formula; symmetry; case; method; remark; result; observed
Mn2Nb5; I4/mmm; on the lattice of Ta2Nb5; PBEsol; -; "density of states within about 0.2 eV of the Fermi level 1.390 states/eV per atom; spin polarisation near the Fermi level -10.37 %; largest spin moment on one atom 2.641 μB"; -
Y2Mo2Ge2C; C2/m; (100) surface, 4.6 Å film; PBEsol; -; density of states within about 0.2 eV of the Fermi level 0.707 states/eV per atom; -
Pd6InSn; Fm-3m, #225; -; MS2; -; density of states within about 0.2 eV of the Fermi level 0.614 states/eV per atom; -
LiAgZn2; Fm-3m, #225; -; WC; -; "density of states within about 0.2 eV of the Fermi level 0.257 states/eV per atom; mean Fermi velocity 12.48 10⁵ m/s"; -
InGa2AsBi2; I-4m2, #119; -; MS-B86bl; -; density of states within about 0.2 eV of the Fermi level 0.117 states/eV per atom; -
VCu3; P63/mmc, #194; -; r2SCAN; not the ground state; "density of states within about 0.2 eV of the Fermi level 0.867 states/eV per atom; spin polarisation near the Fermi level 43.78 %; shear modulus (Hill average) 49.42 GPa; Young's modulus (Hill average) 132.2 GPa; largest spin moment on one atom 2.046 μB; energy relative to the Fm-3m structure 4.28 meV/atom"; -
Ni3Cd; Pmm2, #25; -; LDA; -; "density of states within about 0.2 eV of the Fermi level 1.376 states/eV per atom; mean Fermi velocity 1.847 10⁵ m/s; spin polarisation near the Fermi level -36.55 %; largest spin moment on one atom 0.269 μB"; -
W5Al; C2/m, #12; -; SCAN; -; density of states within about 0.2 eV of the Fermi level 0.500 states/eV per atom; -
TiNbCu2Si4; P4mm, #99; -; PBEsol; -; "density of states within about 0.2 eV of the Fermi level 0.229 states/eV per atom; shear modulus (Hill average) 113.0 GPa; Young's modulus (Hill average) 275.1 GPa; elastic constant C11 289.2 GPa; elastic constant C12 123.1 GPa; elastic constant C13 98.37 GPa"; -
Cr5Si; Cmmm, #65; -; r2SCAN; -; density of states within about 0.2 eV of the Fermi level 0.431 states/eV per atom; -
Ni5Pb; R32, #155; with the lattice vectors of Pd5Pb; PBEsol; -; "density of states within about 0.2 eV of the Fermi level 1.833 states/eV per atom; spin polarisation near the Fermi level -63.28 %; largest spin moment on one atom 0.528 μB"; -
Mn2N; P-31m, #162; 120° spin structure; WC; -; "density of states within about 0.2 eV of the Fermi level 0.923 states/eV per atom; largest spin moment on one atom 2.227 μB"; Mn2N (orthorhombic, Pbcn): ordered moment = 1.6 μB (for Mn, 120 K)